Simulation summary

According to r²SCAN+rVV10, CsS4Sb2 (P-1, triclinic) has a hole effective mass mh* at 18° to the [110] axis of 0.91 m0, a hole effective mass mh* at 13° to the [1−1−1] axis of 1.1 m0 and a hole effective mass mh* at 7° to the [1−11] axis of 2.7 m0.
At the r2SCAN meta-GGA level, Ba2Cr2CsH11 (I4/mmm, tetragonal) shows an in-plane (ab) hole effective mass of 22 m0.
According to r2SCAN meta-GGA, NaO2S (P2/c, monoclinic) has a hole effective mass mh* at 3° to the [101] axis of 1.7 m0, a b-axis hole mass mh,b of 5.3 m0 and a hole effective mass mh* at 5° to the [10−1] axis of 9.1 m0.
According to r²SCAN+rVV10, C14H18O7 (P21, monoclinic) has a b-axis hole mass mh,b of 16 m0 and a hole effective mass along the a axis of 23 m0.
At the r²SCAN+rVV10 level, MoF6 (Pnma) shows a b-axis hole mass mh,b of 7.8 m0, a hole effective mass along the c axis of 18 m0 and a hole effective mass along the a axis of 22 m0.
According to r²SCAN+rVV10, AgCdRbSe2 (Cmme, orthorhombic) has a b-axis hole mass mh,b of 0.41 m0, a hole effective mass along the a axis of 1.3 m0 and a hole effective mass along the c axis of 2.2 m0.
According to r²SCAN+U, FeGa2GeO6 (C2/c, monoclinic) has a hole effective mass along the c axis of 4.8 m0.
At the r²SCAN+rVV10 level, P2Rb2Se6Zn (P-1, triclinic) shows a hole effective mass mh* at 24° to the [011] axis of 1.6 m0, a hole effective mass mh* at 18° to the [11−1] axis of 2.9 m0 and an effective mass of holes at 28° to the bc-plane normal of 4.3 m0.
According to r2SCAN meta-GGA, Ac2MnO2Se2 (P-4m2, tetragonal) has an in-plane (ab) hole effective mass of 2.1 m0 and a hole effective mass along the c axis of 5.9 m0.
According to r²SCAN+rVV10, SrCaZnBi2 (Cmc21) has a hole effective mass along the c axis of 0.12 m0, a b-axis hole mass mh,b of 0.45 m0 and a hole effective mass along the a axis of 0.64 m0.
According to r²SCAN+U, Mg3MnNi3O8 (R-3m, rhombohedral) has an in-plane (ab) hole effective mass of 4.6 m0 and a hole effective mass along the c axis of 1.6 m0.
At the r2SCAN meta-GGA level, NaP2Pa (R-3m, rhombohedral) shows an in-plane (ab) hole effective mass of 1.0 m0 and a hole effective mass along the c axis of 1.6 m0.